Formula, Space group, Functional, Result
Cu2MnZrO4, Amm2, HSE, conventional cell volume (Z = 2) 210.6 Å³
Mn2TiMoO7, Cm, GGA-PBEsol, conventional cell volume (22 atoms) 286.7 Å³; volume per atom 13.03 Å³
ZrNiSi, P-62m, r2SCAN+rVV10+SOC, conventional cell volume 132.9 Å³; number of formula units Z 3
Cd2ZnS2Se, "Imm2, orthorhombic", GGA-PBEsol, conventional cell volume 286.7 Å³; number of atoms in the cell 12
Na2Te, "Fm-3m, cubic", PET-OMAD-S (machine-learned potential), conventional cell volume (12 atoms) 381.6 Å³
Cu2MnF6, "P2_1/c, monoclinic", PBE+U, conventional cell volume 228.4 Å³; number of formula units Z 2; volume per atom 12.69 Å³
Fe4Os, "Fmmm, orthorhombic", r²SCAN, conventional cell volume 250.0 Å³; number of atoms in the cell 20
MgZn, Pm-3m, GGA-PBE, conventional cell volume 35.97 Å³; number of atoms in the cell 2